{"formula": "ordered BeGe0.5Si0.5P2", "sg": "I-4", "xc": "a model fitted to full electron-phonon transport (PBEsol, on bands fitted to HSE06's)", "best power factor with electrons, as a mean over directions, by a model fitted to full matrix elements [μW/(cm K²)]": 18}